Q: What does r2SCAN meta-GGA give for triclinic BaGa2SiS6 in #1 (remark: signs depend on the cell's orientation)?
A: The piezoelectric strain coefficient (d31) is 0.6 pC/N, the piezoelectric strain coefficient (d32) is 0.7 pC/N, the piezoelectric strain coefficient (d33) is -5.9 pC/N, the piezoelectric strain coefficient (d34) is -11.9 pC/N, the piezoelectric strain coefficient (d35) is 6.6 pC/N and the piezoelectric strain coefficient (d36) is -5.9 pC/N.

Q: What does r²SCAN+U and HSE06 give for rhombohedral Sr6Mn5O15 in #155 (remark: signs depend on the cell's orientation)?
A: The piezoelectric strain coefficient (d11) is -1.6 pC/N and the piezoelectric strain coefficient (d14) is -1.9 pC/N.

Q: What does r²SCAN+rVV10 and r²SCAN give for monoclinic C5H12CdCl3N in #9 (remark: signs depend on the cell's orientation)?
A: The piezoelectric strain coefficient (d11) is 1.8 pC/N, the piezoelectric strain coefficient (d12) is 0.7 pC/N, the piezoelectric strain coefficient (d13) is -1.5 pC/N, the piezoelectric strain coefficient (d15) is 2.5 pC/N, the piezoelectric strain coefficient (d24) is 2.7 pC/N and the piezoelectric strain coefficient (d26) is 1.7 pC/N.

Task: estimate the r²SCAN+U and HSE06 result for tetragonal FeGeSbO6 in #102 (remark: signs depend on the cell's orientation).
Answer: piezoelectric strain coefficient (d15) 0.7 pC/N, piezoelectric strain coefficient (d31) 0.1 pC/N and piezoelectric strain coefficient (d33) -0.1 pC/N

Task: estimate the r2SCAN meta-GGA result for monoclinic Cu2Al2SeS3 in #5 (remark: signs depend on the cell's orientation).
Answer: piezoelectric strain coefficient (d34) -2.3 pC/N and piezoelectric strain coefficient (d36) -1.2 pC/N